Computed values

r²SCAN+rVV10 run on Al(111) (Fm-3m)/BaSnF6(11-20) (R-3) (remark: this method failed a lab check: work of separation) finished: ideal work of separation = 0.274 J m-2
r²SCAN+rVV10 run on SrTa2O6(100) (Pnma)/LaAlO3(10-14) (R-3c) finished: ideal work of separation = 3.14 J m-2, shortest film–substrate distance = 1.93 Å, interfacial dipole = -0.705 eV
r²SCAN+rVV10 run on Mg2NF(001) (I41/amd)/RuP2(101) (Pnnm) finished: ideal work of separation = 1.50 J m-2, shortest film–substrate distance = 1.91 Å, interfacial dipole = -2.66 eV
r²SCAN+rVV10 run on Ag(001) on Sr-ended SrSnO3(010) (orthorhombic perovskite structure) (remark: this method failed a lab check: a work of adhesion's change between two substrates) finished: ideal work of separation = 0.720 J m-2, interfacial work of adhesion (bounded above by 2γ of the metal) = 0.724 J m-2, wetting angle = 116 deg
r²SCAN+rVV10 run on GaN(110) (F-43m)/NdGaO3(001) (Pnma) finished: ideal work of separation = 2.60 J m-2, shortest film–substrate distance = 1.87 Å, interfacial dipole = 0.46 eV
r²SCAN+rVV10 run on Fm-3m BaTe(100) on Pca21 ZrO2(100) finished: ideal work of separation = 0.787 J m-2, shortest film–substrate distance = 2.81 Å, interfacial dipole = -0.794 eV
r²SCAN+rVV10 run on P63/mmc V2AlC(0001) on P42/mnm MoO2(101) finished: ideal work of separation = 4.63 J m-2, shortest film–substrate distance = 2.07 Å
r²SCAN+rVV10 run on VN(100) (Fm-3m)/CuS2(100) (Pa-3) finished: ideal work of separation = 1.27 J m-2, shortest film–substrate distance = 2.48 Å, work function difference (film minus the substrate) = -1.49 eV